Computed values

r²SCAN predicts that Ca₃Pt₂Ag intermetallic [No. 65] has a silver electric field gradient (V_zz) of -1.19 ×10²¹ V/m².

r2SCAN+rVV10 gives Rb2CdSbH [P21/m] a calculated smallest direct gap including spin–orbit coupling (SOC) of 1.74 eV.